Simulation summary

Ni5Cu3 (R-3m) was studied in r2SCAN, where its ΔE_hull equals 49 meV/atom, its cohesive energy per atom equals 4.32 eV/atom, its DOS at E_F equals 0.90 per eV per atom, its unrenormalised electronic heat capacity coefficient equals 16.88 mJ/(mol K²) and its D_calc equals 9.31 g cm⁻³.

PrNi₂B₂C (No. 139) (element: Ni) was studied in r²SCAN, harmonic, at constant volume, where its r2SCAN harmonic phonon heat capacity at 298 K equals 114.6 J/(mol K).

BaCaFeF₇ (barium calcium iron fluoride) (No. 13) was studied in r²SCAN+U, where its entropy of lattice vibrations at 50 K equals 24 J/(mol K), its entropy of lattice vibrations at 100 K equals 79 J/(mol K), its entropy of lattice vibrations at 200 K equals 185 J/(mol K), its entropy of lattice vibrations at 298 K equals 266 J/(mol K), its entropy of lattice vibrations at 600 K equals 427 J/(mol K) and its entropy of lattice vibrations at 1000 K equals 551 J/(mol K).

the Y-Ag-Sn compound Y₃Ag₂Sn₄ (No. 12) was studied in r2SCAN, where its ΔE_hull equals 65 meV/atom, its cohesive energy per atom equals 4.05 eV/atom, its DOS at E_F equals 0.27 per eV per atom, its unrenormalised electronic heat capacity coefficient equals 5.76 mJ/(mol K²), its D_calc equals 7.10 g cm⁻³ and its spin-orbit-corrected formation energy per atom equals -0.594 eV/atom.

Within r2SCAN, the Y-Zn-In compound YZnIn (No. 44) is found to have a ΔE_hull of 44 meV/atom, a cohesive energy per atom of 3.21 eV/atom, a DOS at E_F of 0.46 per eV per atom, an unrenormalised electronic heat capacity coefficient of 3.24 mJ/(mol K²) and a D_calc of 6.56 g cm⁻³.

Y₆BiAs₄ (yttrium bismuth arsenide) (No. 63) was studied in r²SCAN+rVV10, where its ΔE_hull equals 0.0 meV/atom, its cohesive energy per atom equals 5.26 eV/atom, its DOS at E_F equals 0.34 per eV per atom, its unrenormalised electronic heat capacity coefficient equals 8.8 mJ/(mol K²), its D_calc equals 5.95 g cm⁻³ and its spin-orbit-corrected formation energy per atom equals -1.544 eV/atom.

Ho5Au2Sb (I4/mcm) was studied in r2SCAN (remark: 4f levels left out), where its ΔE_hull equals 10 meV/atom, its DOS at E_F equals 0.75 per eV per atom, its unrenormalised electronic heat capacity coefficient equals 14.08 mJ/(mol K²), its D_calc equals 10.8 g cm⁻³ and its spin-orbit-corrected formation energy per atom equals -0.896 eV/atom.

Within r2SCAN, CeEuAl₂O₆ (cerium europium aluminum oxide) (No. 44) is found to have a ΔE_hull of 0.0 meV/atom, a cohesive energy per atom of 6.51 eV/atom, a DOS at E_F of 1.00 per eV per atom, an unrenormalised electronic heat capacity coefficient of 23.5 mJ/(mol K²) and a D_calc of 6.96 g cm⁻³.

Within r²SCAN+rVV10, Ni₂Se₂BrCl (No. 25) is found to have a ΔE_hull of 109 meV/atom, a cohesive energy per atom of 3.52 eV/atom, a DOS at E_F of 0.35 per eV per atom, an unrenormalised electronic heat capacity coefficient of 4.98 mJ/(mol K²) and a D_calc of 5.37 g cm⁻³.

Within PBEsol+DMFT, Ru6CoAu (Pm-3) is found to have an electronic specific heat coefficient C_el/T of 46.160 mJ/(mol K²).

Within r2SCAN, Mg2Ag4Au3 (C2/m) is found to have a ΔE_hull of 30 meV/atom, a cohesive energy per atom of 3.06 eV/atom, a DOS at E_F of 0.25 per eV per atom, an unrenormalised electronic heat capacity coefficient of 5.40 mJ/(mol K²), a D_calc of 11.39 g cm⁻³ and a spin-orbit-corrected formation energy per atom of -0.271 eV/atom.

Within r2SCAN, westerveldite (FeAs) is found to have a ΔE_hull of 0.0 meV/atom, a cohesive energy per atom of 3.87 eV/atom, a DOS at E_F of 0.07 per eV per atom, an unrenormalised electronic heat capacity coefficient of 0.36 mJ/(mol K²) and a D_calc of 7.75 g cm⁻³. As measured, FeAs (Pnma) has a density of 7.83 g/cm³.